| Crystal | Space group | Functional | Result |
|---|---|---|---|
| La2SiP4 | P21/m | r2SCAN | La-5d N(EF) per eV per La atom 0.074; La-4f N(EF) per eV per La atom 0.030; Si-3p N(EF) per eV per Si atom 0.020; P-3p N(EF) per eV per P atom 0.19 |
| YPt4Zn | F-43m | r2SCAN | Y-4d N(EF) per eV per Y atom 0.15; Pt-5d N(EF) per eV per Pt atom 0.31; Zn-3d N(EF) per eV per Zn atom 0.002 |